## Ba2GdInTe5 (Cmc21)
HSE06, corrected for spin-orbit coupling results
heat of formation: -1.52 eV per atom

## KTb2CuS4 (Cmcm, No. 63)
r2SCAN results
root-mean-square displacement of K along one axis at 298 K: 0.131 Å
root-mean-square displacement of Tb along one axis at 298 K: 0.084 Å
root-mean-square displacement of Cu along one axis at 298 K: 0.110 Å
root-mean-square displacement of S along one axis at 298 K: 0.092 Å

## Si2BP (I-42d, No. 122)
r2SCAN results
K0: 126 GPa

## La2MnSbO7 (Imma, No. 74)
HSE06 results
computed energy gap: 1.49 eV

## Sr2Rh2CuGe3 (Amm2, No. 38)
r2SCAN results
imaginary part of the interband dielectric function at 0.5 eV: 31
imaginary part of the interband dielectric function at 0.75 eV: 25
imaginary part of the interband dielectric function at 1 eV: 21
imaginary part of the interband dielectric function at 1.25 eV: 23
imaginary part of the interband dielectric function at 1.5 eV: 23
imaginary part of the interband dielectric function at 2 eV: 15

## TiO2 (Pna21)
rigid-ion Morse (force field) results
lowest zone-center optical phonon frequency (negative if imaginary): 40.27 cm-1

## orthorhombic perovskite praseodymium indate, In_i center, growth conditions most conducive to defect formation
r²SCAN with HSE06 band edges results
remark: further charges may be stable
formation energy E_f of the defect with charge +3 for a Fermi level at the top of the valence band: -2.93 eV
formation energy E_f of the defect with charge +1 for a Fermi level at the top of the valence band: 3.02 eV

## AgSn3Se4 (Cmmm)
Eliashberg theory (on r²SCAN's linear response, with PBEsol's spin-orbit correction) results
linear specific heat coefficient γel (r2SCAN, incl. any SOC correction): 15.77 mJ/(mol K²)
Tc (anisotropic Eliashberg, r2SCAN, any SOC correction included): 6.5 K
EPC constant λ (r2SCAN, SOC-corrected where applicable): 1.07
r2SCAN superconducting transition temperature from isotropic Eliashberg theory including any spin-orbit correction: 6.2 K
relative width of the superconducting gap distribution on the Fermi surface in r2SCAN, with any spin-orbit coupling correction: 37 %
clean-limit λL (r2SCAN, SOC-corrected where applicable): 80 nm

## GaP5 (C2/c, No. 15), pressure: 6 GPa
rev-vdW-DF2 results
DOS within ~0.4 eV of EF: 0.260 states/eV per atom

## Hg4ZnSeTe4 (R3m), +0.5% uniaxial strain along [0001]
Stillinger-Weber (force field) results
strain energy: 0.123 meV atom⁻¹
tension-positive uniaxial stress: 0.251 GPa

## GeSi3 (Pmmn), (001) surface, 5.5 Å film, hydrogen-capped
HSE12 results
computed minimum direct energy gap: 3.058 eV

## Sr3FeSbO7 (I4mm)
r²SCAN+U and HSE06 results
static dielectric constant ε0: 18.7

## MgCo3B2 (P6/mmm, No. 191)
r2SCAN results
mean net atomic charge of Mg from Bader analysis: 1.62 e
mean net atomic charge of Co from Bader analysis: -0.29 e
mean net atomic charge of B from Bader analysis: -0.37 e

## Mg3RhIr2Ga3 (P-62m, No. 189)
r2SCAN results
mean Mg Bader volume: 5.3 Å³
mean Rh Bader volume: 21.5 Å³
mean Ir Bader volume: 27.1 Å³
mean Ga Bader volume: 15.8 Å³

## film of YSe(100) (Fm-3m) on Sr3SiO(100) (Pnma)
r²SCAN+rVV10 results
remark: this method failed a lab check: work of separation
W_sep: 0.587 J m-2

## Li2RaGeSe4 (I-42m, No. 121), uniaxial [100] strain of -2.4%
SOGGA results
computed energy gap: 1.28 eV

## ScZrRhZn (F-43m, No. 216)
r2SCAN results
imaginary part of the interband dielectric function at 3 eV: 12
imaginary part of the interband dielectric function at 5 eV: 13

## V4CrPt5 (P4/mmm)
r2SCAN results
density of states at the Fermi level with spin-orbit coupling: 0.61 per eV per atom
cohesive energy per atom with spin-orbit coupling (SOC): 5.37 eV per atom

## Sc6Fe2Cd(110) slab (Immm, No. 71)
r2SCAN results
γ_surf: 1.21 J m-2

## Co3RhTe8 (C2/m, No. 12)
r²SCAN+rVV10 results
closest atomic contact between neighboring layers: 3.51 Å

## MgCd4Se5 (I-4, No. 82), Li_Mg center, growth conditions most conducive to defect formation
r²SCAN+rVV10 with HSE06 band edges results
defect formation enthalpy with the Fermi energy at midgap: 0.39 eV

## SrCd2As2 (P-3m1, No. 164), uniaxial [0001] strain of -0.8%
r2SCAN results
V/N: 25.8 Å³ per atom

## Zr2CuSi (P21/m, No. 11)
r2SCAN results
Zr 4d orbital occupancy per atom: 3.1
centroid of the occupied Zr 4d PDOS (EF = 0): -1.68 eV
Cu 3d orbital occupancy per atom: 9.6
centroid of the occupied Cu 3d PDOS (EF = 0): -3.63 eV
Si 3p orbital occupancy per atom: 3.2
centroid of the occupied Si 3p PDOS (EF = 0): -2.76 eV

## Ca2NiSi (R3m, No. 160)
r²SCAN+rVV10 results
bulk interlayer spacing: 7.55 Å
closest atomic contact between neighboring layers: 4.34 Å